Computed values

At the r2SCAN level, Ni$_{2}$CoFe (space group P4/mmm) shows a conventional cell volume of 43.44 Å³ and a number of formula units Z of 1.

According to r2SCAN, HfSiGe$_{2}$ (space group Amm2) has a unit cell volume (Z = 4) of 348.6 Å³ and a volume per atom of 21.79 Å³.

At the PBEsol level, Al$_{5}$IrPdSr (space group Imm2) shows a unit cell volume of 298.1 Å³ and a number of atoms in the cell of 16.

At the HSE06 level, LaNa$_{2}$SbTe$_{2}$S$_{2}$ (space group P2/m) shows a cell volume of 234.1 Å³, a number of formula units Z of 1 and a volume per atom of 29.26 Å³.

At the LDA level, B2PSb (space group I-42d) shows a unit cell volume of 224.5 Å³ and a number of formula units Z of 4.

According to r2SCAN, TaPdGe (space group P-62m) has a unit cell volume (9 atoms) of 141.7 Å³ and a volume per atom of 15.74 Å³.

At the SevenNet-0 (machine-learned potential) level, NbTa$_{2}$C$_{3}$ (space group Immm) shows a unit-cell volume (Z = 2) of 135.8 Å³.

According to LDA, FeRuRhGe (space group F-43m) has a unit-cell volume of 205.4 Å³ and a number of atoms in the cell of 16.

According to HSE06+D3, Kr (space group Im-3m) (remark: doubtful: two programs disagree under rVV10) has a unit cell volume of 110.8 Å³, a number of atoms in the cell of 2 and a volume per atom of 55.41 Å³.

At the r2SCAN+U level, UTl$_{3}$F$_{8}$ (space group I4/mmm) shows a unit cell volume of 460.3 Å³ and a number of atoms in the cell of 24.

According to LDA, Ni$_{3}$Ru$_{3}$MoTi (space group P4mm) has a volume of the unit cell (Z = 1) of 99.16 Å³.

At the PET-OMAD-S (machine-learned potential) level, TaZrGe₂ (space group Pmmm, #47) shows a cell volume of 70.10 Å³, a number of formula units Z of 1 and a volume per atom of 17.53 Å³.

According to PET-OMat-S (machine-learned potential), Ge$_{5}$Se$_{4}$Te (space group Immm) has a unit cell volume of 472.9 Å³ and a number of formula units Z of 2.

At the r2SCAN level, Ni$_{2}$Si (space group Cmc2$_{1}$) shows a unit cell volume of 385.2 Å³ and a number of atoms in the cell of 36.

According to PET-MAD-S 1.6 (machine-learned potential), Zn$_{3}$HgMgS$_{5}$ (space group R3m) has a unit cell volume (hexagonal axes) of 642.2 Å³ and a number of formula units Z of 3.

According to SevenNet-l3i5 (machine-learned potential), ZnSnO$_{2}$ (space group R$\bar{3}$m) has a unit cell volume (hexagonal axes, Z = 6) of 311.0 Å³ and a volume per atom of 12.96 Å³.

According to PBE, Sc$_{2}$Y$_{4}$O$_{9}$ (space group C2/m) has a cell volume (Z = 2) of 393.0 Å³ and a volume per atom of 13.10 Å³.

At the r2SCAN level, Zr2N2O (space group I4/mmm) (remark: doubtful: two programs disagree under PBEsol) shows a volume of the conventional unit cell of 178.2 Å³ and a number of formula units Z of 2.

According to PBE, Y3CrB7 (space group Cmcm) has a conventional cell volume of 509.1 Å³, a number of atoms in the cell of 44 and a volume per atom of 11.57 Å³.

At the PET-MAD-S 1.6 (machine-learned potential) level, AuSn2 (space group Fm-3m) shows a unit-cell volume of 306.4 Å³ and a number of formula units Z of 4.

According to OFR2, Hf2Al2C3 (space group C2/m) has a volume of the unit cell (14 atoms) of 175.5 Å³.

At the MACE-MPA-0 (machine-learned potential) level, PtSe$_{2}$ (space group Pa$\bar{3}$) shows a unit-cell volume (Z = 4) of 239.7 Å³.

According to HSE06, CdMgGe$_{2}$As$_{4}$ (space group P1) has a unit-cell volume of 599.9 Å³, a number of formula units Z of 3 and a volume per atom of 25.00 Å³.

At the r2SCAN level, CoCuAs (space group P4/nmm) shows a unit cell volume of 78.54 Å³ and a number of formula units Z of 2.